With r2SCAN+U, we obtain for V4Mo2O13 (P1) (remark: without LO-TO splitting) a highest optical phonon frequency at Γ of 922 1/cm.